Simulation summary

Q: What does mBEEF give for ScZrSnN in P63mc?
A: The density of electronic states g(E) within roughly 0.2 eV on either side of the Fermi level is 0.380 states/eV per atom.

Q: What does r2SCAN+rVV10 give for Na3Bi2UTe6 in C2/m?
A: The energy above the convex hull is 8 meV/atom, the cohesive energy E_c is 3.27 eV/atom, the ρ is 6.33 g/cm3 and the heat of formation with spin-orbit effects included is -0.757 eV/atom.

Task: estimate the r2SCAN meta-GGA result for Mn₁₂Zr in C2.
Answer: shear elastic modulus 65.0 GPa, elastic modulus 148 GPa, Poisson ratio 0.13, ρ 6.41 g/cm3, K 67.1 GPa and universal anisotropic index 0.14

Task: estimate the HSE06 hybrid DFT result for Y2ZnIn in P4/mmm (+2.4% uniaxial strain along [001], other dimensions held).
Answer: density of electronic states g(E) within roughly 0.2 eV on either side of the Fermi level 0.541 states/eV per atom, average v_F 4.670 10⁵ m/s, strain-induced change in total energy 4.514 meV/atom and σ_uniaxial (tensile > 0) 2.242 GPa

Q: What does r2SCAN+rVV10 give for CuNiTe2 in P-4m2?
A: The V_zz(Cu) is 1.58 ×10²¹ V/m², the EFG asymmetry parameter η at the Cu site is 0.00, the absolute value of the nuclear quadrupole coupling constant of copper is 8.41 MHz, the highest pure quadrupole resonance frequency of copper is 4.21 MHz, the V_zz(Ni) is 2.85 ×10²¹ V/m² and the EFG asymmetry parameter η at the Ni site is 0.00.

Q: What does a dielectric-dependent hybrid + SOC give for PbZr₀.₂₅Ti₀.₇₅O₃/SrSn₀.₇₅Ti₀.₂₅O₃, coherently strained to (001)-oriented SrTiO₃ (remark: this method failed a lab check: barrier for electrons)?
A: The ΔE_c (SrSn₀.₇₅Ti₀.₂₅O₃ relative to PbZr₀.₂₅Ti₀.₇₅O₃) is 1.422 eV.

Task: estimate the r2SCAN meta-GGA result for In₂Pd₉Ca in P4/mmm.
Answer: V_zz(Ca) 0.02 ×10²¹ V/m², V_zz(In) -0.97 ×10²¹ V/m², EFG asymmetry parameter η at the In site 0.00, absolute value of the nuclear quadrupole coupling constant of indium 18.2 MHz and highest pure quadrupole resonance frequency of indium 3.03 MHz

Q: What does r2SCAN+rVV10 give for amorphous Sn79W13Ga8 oxide (remark: a learned potential made the glass)?
A: The mass density is 6.40 g/cm3.

Q: What does r2SCAN meta-GGA give for RuWSc₂C₃ in Cm (remark: metallic, and in good metals electrons carry most of the heat)?
A: The B/G is 1.71, the speed of sound (longitudinal) is 6.54 km/s, the sound velocity v_T (shear mode) is 3.75 km/s, the mean sound speed is 4.17 km/s, the characteristic Debye temperature Θ is 529 K and the κ_L,min is 1.4 W m-1 K-1.

Task: estimate the r2SCAN meta-GGA result for HfLi₂Cs₂S₄ in C2/m.
Answer: energy separation between the two highest valence bands 0.04 eV

Task: estimate the OFR2 result for PbInScCl₆ in P312 (+0.5% [0001] uniaxial strain).
Answer: average volume per atom 30.2 Å^3/atom

Q: What does r2SCAN meta-GGA give for Pd₂Sc in Fddd?
A: The computed band gap is 0.00 eV.

Task: estimate the DFT (PBEsol) result for a substitutional aluminum impurity at the arsenic site in Sc₄GeAsTe₂ in P2/m (1/4 substitution).
Answer: substitutional energy 3.24 eV

Q: What does r2SCAN+rVV10 give for NaK₃Cs₄Br₈ in R-3m?
A: The 5p-projected electron count per Cs site in the occupied bands is 6.0, the centre of gravity of the occupied Cs 5p states with respect to the top of the valence band is -6.44 eV, the 3p-projected electron count per K site in the occupied bands is 6.0, the centre of gravity of the occupied K 3p states with respect to the top of the valence band is -11.40 eV, the 4p-projected electron count per Br site in the occupied bands is 5.8 and the centre of gravity of the occupied Br 4p states with respect to the top of the valence band is -0.45 eV.

Q: What does DFT (PBEsol) give for LaNa₂CsCl₆ in R3 (remark: doubtful)?
A: The hole eff. mass (directional harmonic avg.) is 2.743 m₀.

Q: What does DFT (PBEsol) give for a (31-1) slab of TaZr₃Hf₂C₃N₃ in P2/m?
A: The work function Φ is 2.92 eV.